Q: What does DFT-r2SCAN give for the palladium gold germanide Pd3Au2Ge [Cmmm]?
A: The reflectance (450 nm) is 49 %, the reflectance (550 nm) is 57 %, the reflectance (633 nm) is 60 % and the reflectance (650 nm) is 60 %.

Task: estimate the r2SCAN+SOC result for the (100) surface of TaNb6Mo2 [C2/m] (9.7 Å film) (remark: doubtful: it includes the strain energy of another functional's geometry).
Answer: surface energy 2.94 J/m2

Task: estimate the DFT-HSE06 result for SrIrZn2 intermetallic [R3m].
Answer: formation energy -0.31 eV/atom

Task: estimate the PBEsol+DMFT result for Fe2Pt3 [I4/mmm] (on the lattice of Fe2Ni3).
Answer: largest lasting moment of a d shell in the paramagnet 1.001 μB, largest instantaneous moment of a d shell 2.000 μB and mass enhancement of the quasiparticles 1.891

Task: estimate the r2SCAN+rVV10 result for the rubidium barium protactinium selenide Rb2BaPaSe4 [P2/m].
Answer: mean electron effective mass 7.50 m_e

Task: estimate the DFT-r2SCAN result for Sc4Ni2PtCu intermetallic [R-3m].
Answer: quadrupole coupling size (Cu) 2.28 MHz and highest NQR line (Cu) 1.14 MHz

Task: estimate the HSE06+SOC result for n-type carriers in AgBGeO4 [I-4].
Answer: Seebeck coefficient at 900 K (doping 1e+18 per cm³) -525 μV/K, Seebeck coefficient at 900 K (doping 1e+19 per cm³) -328 μV/K and Seebeck coefficient at 900 K (doping 1e+20 per cm³) -148 μV/K

Q: What does DD-RSH-CAM give for a manganese interstitial defect in cubic diamond (C)?
A: The emission width at 300 K (electron capture at charge +1) is 0.35 eV.

Task: estimate the DFT-r2SCAN result for YNbFe2 [P4/mmm].
Answer: largest spin moment within a sphere 2.57 μB

Q: What does rVV10 give for HfS3Se3Zr2 [P1]?
A: The lowest optical phonon at the zone centre (negative if imaginary) is 55.29 cm⁻¹.

Task: estimate the optB88-vdW result for the magnesium gold nitride Mg3AuN [Pm-3m].
Answer: lowest optical phonon at the zone centre (negative if imaginary) 115.8 cm⁻¹

Q: What does r2SCAN+rVV10 give for a WTe2 (001) (Pmn21)/TaN (100) (Fm-3m) stack, fit 2?
A: The work of separation is 1.18 J/m², the shortest distance across is 2.77 Å and the contact potential is 1.61 eV.

Q: What does DFT-PBEsol give for LuN2OTa [Pmc21]?
A: The volume is 12.2 Å³/atom.

Q: What does DFT-r2SCAN give for the gallium titanium oxide Ga2Ti7O6 [C2/m]?
A: The phonon-limited resistivity at 300 K is 110.0 μΩ cm.

Q: What does DFT-r2SCAN give for GaGeNaO4 [I-4]?
A: The shear modulus is 25 GPa and the Young's modulus is 65 GPa.

Task: estimate the DFT-r2SCAN result for Ac3N8NpP2 [P-3m1].
Answer: electrons per atom (filled shells, Ac 6d) 1.2, band centre from the valence band top (filled shells, Ac 6d) -3.38 eV, electrons per atom (filled shells, Ac 5f) 0.4, band centre from the valence band top (filled shells, Ac 5f) -2.86 eV, electrons per atom (filled shells, Np 6d) 1.8 and band centre from the valence band top (filled shells, Np 6d) -4.81 eV

Task: estimate the HSE06+SOC result for n-type carriers in Ag3PS4 [P-43n].
Answer: Seebeck coefficient at 300 K (doping 1e+18 per cm³) -310 μV/K, Seebeck coefficient at 300 K (doping 1e+19 per cm³) -133 μV/K and Seebeck coefficient at 300 K (doping 1e+20 per cm³) -36 μV/K

Q: What does DFT-r2SCAN give for HgVTeO6 [C2/c]?
A: The bulk modulus is 64 GPa.

Q: What does r2SCAN+U give for a randomly substituted solid solution of Ni0.083Mg0.917Ta2O6 [P42/mnm]?
A: The mixing energy is 0.0 meV/atom, the interaction parameter is -0.001 eV per shared site, the net spin moment is 0.02 μB/atom, the density is 7.86 g/cm³ and the volume above Vegard's law is 0.0 %.

Q: What does r2SCAN+U give for La2Mo2O7 [Pnnm]?
A: The elastic constant (C11) is 287 GPa, the elastic constant (C12) is 83.0 GPa, the elastic constant (C13) is 91.4 GPa, the elastic constant (C22) is 165 GPa, the elastic constant (C23) is 65.5 GPa and the elastic constant (C33) is 370 GPa.

Q: What does DFT-r2SCAN give for ordered Sn0.25Ge0.25Si0.5 [I-42d] (600 K)?
A: The lattice thermal conductivity within one 100 nm grain (a) is 9.8 W/(m K), the lattice thermal conductivity within one 100 nm grain (b) is 9.8 W/(m K) and the lattice thermal conductivity within one 100 nm grain (c) is 8.5 W/(m K).

Q: What does DFT-r2SCAN give for AsS6Ta3 [P63]?
A: The density is 6.91 g/cm³ and the cohesive energy is 5.40 eV/atom.

Q: What does r2SCAN+rVV10 give for GeLa6P2S3 [C2/m]?
A: The elastic constant (C46) is -10.0 GPa.

Q: What does r2SCAN+U give for Cd2MnSbO6 [C2/m]?
A: The sizes of spin moments (with spin-orbit coupling, Mn) is 3.37 μB.